Computed values

crystal & space group & case & theory & calculated fundamental gap including spin–orbit effects [eV] & experiment \\
\hline
La$_{6}$Sn$_{2}$TeSe$_{3}$ & #12 & - & HSE06 & 0.00 & - \\
Ag2PbAuCl8 & P2/m & - & r2SCAN+rVV10 & 0.00 & - \\
Tl3NiCl6 & P21/c & - & r2SCAN+U+rVV10 & 0.00 & - \\
PtAl$_{6}$Si$_{2}$ & #189 & - & r²SCAN & 0.00 & - \\
SrCa$_{2}$YTe$_{4}$ & #10 & - & r2SCAN+rVV10 & 0.00 & - \\
Mg$_{3}$Pd$_{12}$Au & #123 & - & r²SCAN & 0.00 & - \\
Ni$_{5}$InSb & #123 & - & r²SCAN & 0.00 & - \\
Sr$_{2}$MgAu & #38 & - & r²SCAN & 0.00 & - \\
TiPd$_{4}$Au & #67 & - & r²SCAN & 0.00 & - \\
Sc$_{3}$AuIn$_{2}$ & #123 & - & r²SCAN & 0.00 & - \\
Ba$_{2}$LaNb$_{0.25}$Bi$_{0.75}$O$_{6}$ & #12 & random solid solution & HSE06 & 3.73 & - \\
Ba2YTe3 & C2/m & - & r2SCAN+rVV10 & 0.00 & - \\
Ta2MoTe6 & C2/m & - & HSE06 & 0.00 & - \\
PtTe & #63 & - & HSE06 & 0.00 & PtTe (orthorhombic): band gap 0 eV (a metal, no gap) \\
HfNb$_{3}$C$_{2}$As$_{2}$ & #156 & - & r²SCAN & 0.00 & - \\
MgHf$_{2}$Au$_{2}$ & #127 & - & r²SCAN & 0.00 & - \\